Computed values

cubic CsAg in Pm-3m by r2SCAN → conventional cell volume 87.12 Å³, number of formula units Z 1